Calculated properties

Mg4(BH4)(BO3)2F in C2, #5 by r2SCAN+rVV10 → total spin moment per formula unit 0.00 μB
CeRuCuP2 in P4/nmm by r2SCAN → total spin moment per formula unit 0.97 μB
Y5Ga2Bi2 in Cmce, #64 by r2SCAN+rVV10 → total spin moment per formula unit 0.98 μB
Ag3TeI in Pc by r2SCAN+rVV10 → total spin moment per formula unit 0.00 μB
Gd3CuO6 in P-1 by PBEsol+SOC (remark: other calculations of this phase find no net moment) → total spin moment per formula unit 20.86 μB
CsTmW2O8 in C2/c, #15 by HSE06 (remark: 4f moments left out) → total spin moment per formula unit 0.00 μB
TiNbNi6 in P63/mmc, #194 by r2SCAN → total spin moment per formula unit 0.00 μB
MnZrS3 in P21/m, #11 by HLE17 (remark: other calculations of this phase find no net moment) → total spin moment per formula unit 5.0 μB